Calculated properties

MgHfAuZn in F$\bar{4}$3m, cubic / LDA / unit cell volume 266.9 Å³ / number of formula units Z 4
BaMoAgP$_{3}$ in P2$_{1}$/m, monoclinic / r²SCAN / unit cell volume (12 atoms) 297.0 Å³
rock-salt CsCl in Fm-3m / GGA-PBEsol / unit cell volume (Z = 4) 328.6 Å³
PrGeSi in Imma / GGA-PBEsol / unit cell volume 244.5 Å³ / number of formula units Z 4
θ-TaN / GGA-PBEsol / unit cell volume 21.23 Å³ / number of atoms in the cell 2
zinc blende BeSe / r2SCAN+rVV10 / unit cell volume 136.5 Å³ / number of formula units Z 4 / volume per atom 17.06 Å³
B$_{5}$N$_{4}$Sb in I$\bar{4}$m2, tetragonal / SOGGA / unit cell volume 162.0 Å³ / number of atoms in the cell 20 / volume per atom 8.098 Å³
BaYCa$_{2}$Pt in P4/mmm, tetragonal / r2SCAN-L / unit cell volume 184.5 Å³ / number of formula units Z 1